compound, symmetry, functional, L*, a* value, colour coordinate b*, chroma (C*ab)
LaY2Ga6, P6/mmm, DFT-r2SCAN, 74, 6, 5, 8
Sr2RhAg, Amm2, DFT-r2SCAN, 77, -1, 5, 5
CoRuIr, Imm2, DFT-r2SCAN, 88, 0.00, 0.00, 0.00
Ru2I3Br3, Pm, r2SCAN+rVV10, 63, -3, 2, 4
La3As2S, Immm, r2SCAN+rVV10, 61, -1, 1, 2
Sr3Ga2Sn3, Cmcm, DFT-r2SCAN, 78, -1, -3, 3
Hf4BiSbAs2, P-6m2, DFT-r2SCAN, 72, 2, -4, 4
Sc6Ir5Ag, Immm, DFT-r2SCAN, 76, 3, 20, 20
Ti2Ir3In2, R-3m, DFT-r2SCAN, 74, 2, -4, 4
AgAuZn5, Imma, DFT-r2SCAN, 85, -2, -4, 4
TiNbRh2, P4/mmm, DFT-r2SCAN, 80, 2, 4, 5
Y2HfZrAs4, P2/m, DFT-r2SCAN, 65, -1, -4, 5
ZrTi3As2P2, P3m1, DFT-r2SCAN, 75, 1, 3, 3
CaNi2Cu4, I4/mmm, DFT-r2SCAN, 81, -1, 2, 2
Zr2PdSb3, P-4m2, DFT-r2SCAN, 73, 4, 1, 4
MgRh5Ga4, P4/mmm, DFT-r2SCAN, 75, -1, 1, 1